Simulation summary

Calculations on CaMnSbO6 (space group P-31c) with r²SCAN+U yield an isochoric molar heat capacity at 50 K of 24.3 J/(mol K), an isochoric molar heat capacity at 100 K of 66.6 J/(mol K), an isochoric molar heat capacity at 200 K of 134.1 J/(mol K), an isochoric molar heat capacity at 298 K of 171.0 J/(mol K), an isochoric molar heat capacity at 600 K of 207.9 J/(mol K) and an isochoric molar heat capacity at 1000 K of 218.7 J/(mol K).
Calculations on MgSnTe2 (space group P3m1) with r²SCAN+rVV10 yield an isochoric molar heat capacity at 50 K of 50.4 J/(mol K), an isochoric molar heat capacity at 100 K of 76.4 J/(mol K), an isochoric molar heat capacity at 200 K of 92.0 J/(mol K), an isochoric molar heat capacity at 298 K of 96.0 J/(mol K), an isochoric molar heat capacity at 600 K of 98.8 J/(mol K) and an isochoric molar heat capacity at 1000 K of 99.6 J/(mol K).
Calculations on LaSnSbO6 (space group P312) with DFT (r2SCAN) yield an isochoric molar heat capacity at 50 K of 29.7 J/(mol K), an isochoric molar heat capacity at 100 K of 71.1 J/(mol K), an isochoric molar heat capacity at 200 K of 134.1 J/(mol K), an isochoric molar heat capacity at 298 K of 170.1 J/(mol K), an isochoric molar heat capacity at 600 K of 207.9 J/(mol K) and an isochoric molar heat capacity at 1000 K of 217.8 J/(mol K).
Calculations on Cu2GaAlSe4 (space group I-42m) with DFT (r2SCAN) yield an isochoric molar heat capacity at 50 K of 63.2 J/(mol K), an isochoric molar heat capacity at 100 K of 124.8 J/(mol K), an isochoric molar heat capacity at 200 K of 172.8 J/(mol K), an isochoric molar heat capacity at 298 K of 186.4 J/(mol K), an isochoric molar heat capacity at 600 K of 196.0 J/(mol K) and an isochoric molar heat capacity at 1000 K of 198.4 J/(mol K).
Calculations on LaPtAlO6 (space group P312) with DFT (r2SCAN) yield an isochoric molar heat capacity at 50 K of 30.6 J/(mol K), an isochoric molar heat capacity at 100 K of 69.3 J/(mol K), an isochoric molar heat capacity at 200 K of 132.3 J/(mol K), an isochoric molar heat capacity at 298 K of 169.2 J/(mol K), an isochoric molar heat capacity at 600 K of 207.9 J/(mol K) and an isochoric molar heat capacity at 1000 K of 217.8 J/(mol K).
Calculations on Ba2GaSnAs (space group P2_1/m) with r²SCAN+rVV10 yield an isochoric molar heat capacity at 50 K of 67.5 J/(mol K), an isochoric molar heat capacity at 100 K of 101.5 J/(mol K), an isochoric molar heat capacity at 200 K of 117.5 J/(mol K), an isochoric molar heat capacity at 298 K of 121.5 J/(mol K), an isochoric molar heat capacity at 600 K of 124.0 J/(mol K) and an isochoric molar heat capacity at 1000 K of 124.5 J/(mol K).
Calculations on ErPdTl (space group P-62m) with DFT (r2SCAN) yield an isochoric molar heat capacity at 50 K of 43.2 J/(mol K), an isochoric molar heat capacity at 100 K of 63.9 J/(mol K), an isochoric molar heat capacity at 200 K of 71.7 J/(mol K), an isochoric molar heat capacity at 298 K of 73.5 J/(mol K), an isochoric molar heat capacity at 600 K of 74.4 J/(mol K) and an isochoric molar heat capacity at 1000 K of 74.7 J/(mol K).
Calculations on SrI2-type EuI2 with r²SCAN+rVV10 yield an isochoric molar heat capacity at 50 K of 51.9 J/(mol K), an isochoric molar heat capacity at 100 K of 67.5 J/(mol K), an isochoric molar heat capacity at 200 K of 72.9 J/(mol K), an isochoric molar heat capacity at 298 K of 73.8 J/(mol K), an isochoric molar heat capacity at 600 K of 74.7 J/(mol K) and an isochoric molar heat capacity at 1000 K of 74.7 J/(mol K).